Simulation summary

Calculations on monoclinic Ag2Au3Zn4 (space group No. 12) with r2SCAN yield an energy above hull of 15 meV/atom, a cohesive energy of 2.60 eV/atom, a states at Fermi level of 0.25 per eV per atom, an unenhanced Sommerfeld coefficient of 5.31 mJ/(mol K²), a density of 12.45 g/cm³ and a formation energy with spin-orbit coupling of -0.169 eV/atom.
Calculations on orthorhombic Ba2YGeSe5 (space group No. 36) with r²SCAN+rVV10 yield an energy above hull of 40 meV/atom, a cohesive energy of 4.73 eV/atom, a states at Fermi level of 0.05 per eV per atom, an unenhanced Sommerfeld coefficient of 0.99 mJ/(mol K²) and a density of 5.21 g/cm³.
Calculations on tetragonal Pd8Zn2Se (space group No. 123) with r2SCAN yield an energy above hull of 24 meV/atom, a cohesive energy of 3.80 eV/atom, a states at Fermi level of 0.61 per eV per atom, an unenhanced Sommerfeld coefficient of 15.8 mJ/(mol K²) and a density of 10.5 g/cm³.
Calculations on tetragonal Ca4Sn2F (space group No. 139) with r2SCAN yield an energy above hull of 89 meV/atom, a cohesive energy of 3.68 eV/atom, a states at Fermi level of 0.57 per eV per atom, an unenhanced Sommerfeld coefficient of 9.45 mJ/(mol K²), a density of 3.60 g/cm³ and a formation energy with spin-orbit coupling of -1.430 eV/atom.
Calculations on trigonal BiAlS2 (space group No. 156) with r²SCAN+rVV10 yield an energy above hull of 34 meV/atom, a cohesive energy of 3.98 eV/atom, a states at Fermi level of 0.12 per eV per atom, an unenhanced Sommerfeld coefficient of 1.12 mJ/(mol K²), a density of 5.86 g/cm³ and a formation energy with spin-orbit coupling of -0.855 eV/atom.
Calculations on orthorhombic Er5Sb3 (space group No. 62) with r²SCAN+rVV10 (remark: 4f levels left out) yield an energy above hull of 0.0 meV/atom, a states at Fermi level of 0.63 per eV per atom, an unenhanced Sommerfeld coefficient of 11.92 mJ/(mol K²), a density of 9.36 g/cm³ and a formation energy with spin-orbit coupling of -1.064 eV/atom.
Calculations on monoclinic CoVI6 (space group No. 12) with r²SCAN+U+rVV10 yield an energy above hull of 92 meV/atom, a states at Fermi level of 0.76 per eV per atom, an unenhanced Sommerfeld coefficient of 14.32 mJ/(mol K²), a density of 5.30 g/cm³ and a formation energy with spin-orbit coupling of -0.309 eV/atom.
With r2SCAN, we obtain for monoclinic CoRu2Ir3 (space group No. 11) an energy above hull of 68 meV/atom, a cohesive energy of 6.42 eV/atom, a states at Fermi level of 0.81 per eV per atom, an unenhanced Sommerfeld coefficient of 11.46 mJ/(mol K²), a density of 17.21 g/cm³ and a formation energy with spin-orbit coupling of 0.021 eV/atom.
With r2SCAN, we obtain for ZrRhPdAl (space group F-43m) an energy above hull of 56 meV/atom, a cohesive energy of 5.60 eV/atom, a states at Fermi level of 0.65 per eV per atom, an unenhanced Sommerfeld coefficient of 6.12 mJ/(mol K²) and a density of 8.44 g/cm³.
Calculations on orthorhombic Ti3CSe (space group No. 63) with r2SCAN yield an energy above hull of 0.0 meV/atom, a cohesive energy of 5.86 eV/atom, a states at Fermi level of 0.43 per eV per atom, an unenhanced Sommerfeld coefficient of 5.05 mJ/(mol K²) and a density of 5.64 g/cm³.
With r²SCAN+rVV10, we obtain for monoclinic MnCrSe4 (space group No. 12) an energy above hull of 3 meV/atom, a cohesive energy of 3.69 eV/atom, a states at Fermi level of 0.32 per eV per atom, an unenhanced Sommerfeld coefficient of 4.50 mJ/(mol K²) and a density of 5.69 g/cm³.
With r2SCAN, we obtain for tetragonal Ti2CrPd9 (space group No. 123) an energy above hull of 0.0 meV/atom, a cohesive energy of 4.64 eV/atom, a states at Fermi level of 0.65 per eV per atom, an unenhanced Sommerfeld coefficient of 18.4 mJ/(mol K²) and a density of 10.33 g/cm³.